DFT results

r2SCAN run on orthorhombic Zr2Sb (Pnma) finished: unit-cell volume = 273.0 Å³, number of atoms in the cell = 12
PBEsol run on rhombohedral Y3AlO6 (R3) finished: volume of the unit cell (hexagonal axes, Z = 3) = 374.2 Å³
LDA run on trigonal PbGe2C (P3m1) finished: conventional cell volume (4 atoms) = 74.24 Å³
rSCAN run on wurtzite cadmium(II) telluride finished: conventional cell volume (Z = 2) = 141.3 Å³